Simulation summary

crystal & space group & method & result \\
\hline
AgGe$_{2}$As$_{3}$ & Cc, no. 9 & r2SCAN meta-GGA & avg. on-site spring constant k of Ag 80 N/m; avg. on-site spring constant k of Ge 159 N/m; avg. on-site spring constant k of As 150 N/m \\
beta-YAl3 & R-3m & r2SCAN meta-GGA & avg. on-site spring constant k of Y 152 N/m; avg. on-site spring constant k of Al 96 N/m \\
SrAlIO$_{6}$ & P-31c, no. 163 & r2SCAN meta-GGA & avg. on-site spring constant k of Sr 106 N/m; avg. on-site spring constant k of Al 320 N/m; avg. on-site spring constant k of I 947 N/m; avg. on-site spring constant k of O 257 N/m \\
Ba$_{5}$B$_{4}$TeO$_{14}$ & P4/mnc, no. 128 & r2SCAN meta-GGA & avg. on-site spring constant k of Ba 106 N/m; avg. on-site spring constant k of B 600 N/m; avg. on-site spring constant k of Te 710 N/m; avg. on-site spring constant k of O 280 N/m \\
α-anhydrous beryllium sulfate & - & r2SCAN meta-GGA & avg. on-site spring constant k of Be 254 N/m; avg. on-site spring constant k of S 1326 N/m; avg. on-site spring constant k of O 421 N/m \\
silicon monoselenide & Cmc2$_{1}$, no. 36 & r²SCAN+rVV10 & avg. on-site spring constant k of Si 240 N/m; avg. on-site spring constant k of Se 140 N/m \\
Ba3GdRu2O9 & P63/mmc & r2SCAN meta-GGA & avg. on-site spring constant k of Ba 73 N/m; avg. on-site spring constant k of Gd 248 N/m; avg. on-site spring constant k of Ru 557 N/m; avg. on-site spring constant k of O 165 N/m \\
dinitrogen tetraoxide & P2$_{1}$/c, no. 14 & r²SCAN+rVV10 & avg. on-site spring constant k of N 929 N/m; avg. on-site spring constant k of O 459 N/m \\
Sr$_{2}$TeSe & R-3m, no. 166 & r²SCAN+rVV10 & avg. on-site spring constant k of Sr 70 N/m; avg. on-site spring constant k of Te 75 N/m; avg. on-site spring constant k of Se 66 N/m \\
Cu$_{2}$InAlS$_{4}$ & I-42m, no. 121 & r2SCAN meta-GGA & avg. on-site spring constant k of Cu 59 N/m; avg. on-site spring constant k of In 155 N/m; avg. on-site spring constant k of Al 196 N/m; avg. on-site spring constant k of S 159 N/m \\
BaSr$_{2}$O$_{3}$ & Immm, no. 71 & r2SCAN meta-GGA & avg. on-site spring constant k of Ba 104 N/m; avg. on-site spring constant k of Sr 108 N/m; avg. on-site spring constant k of O 76 N/m \\
Cu$_{2}$BeGeTe$_{4}$ & I-4, no. 82 & r²SCAN+rVV10 & avg. on-site spring constant k of Cu 77 N/m; avg. on-site spring constant k of Be 99 N/m; avg. on-site spring constant k of Ge 158 N/m; avg. on-site spring constant k of Te 136 N/m \\
Y3Zn11 & Immm & r2SCAN meta-GGA & avg. on-site spring constant k of Y 98 N/m; avg. on-site spring constant k of Zn 83 N/m \\
Cu$_{2}$AlBS$_{4}$ & I-4, no. 82 & r2SCAN meta-GGA & avg. on-site spring constant k of Cu 71 N/m; avg. on-site spring constant k of Al 207 N/m; avg. on-site spring constant k of B 213 N/m; avg. on-site spring constant k of S 205 N/m \\
margarosanite (Ca$_{2}$PbSi$_{3}$O$_{9}$) & - & r2SCAN meta-GGA & avg. on-site spring constant k of Ca 123 N/m; avg. on-site spring constant k of Pb 110 N/m; avg. on-site spring constant k of Si 735 N/m; avg. on-site spring constant k of O 303 N/m \\
β-selenious anhydride & Pmc2$_{1}$, no. 26 & r²SCAN+rVV10 & avg. on-site spring constant k of Se 475 N/m; avg. on-site spring constant k of O 241 N/m \\